First-principles data

1. W3Mo (No. 225): r²SCAN Eliashberg coupling constant λ 0.29, percentage of the electron-phonon coupling constant λ from the three lowest branches 25 %, T_c 0.00 K, superconducting critical temperature T_c (anisotropic calculation) 0.00 K, phonon-enhanced Sommerfeld coefficient 4.9 mJ/(K² mol of formula units), total DOS at the Fermi level (both spins) 0.41 per eV per atom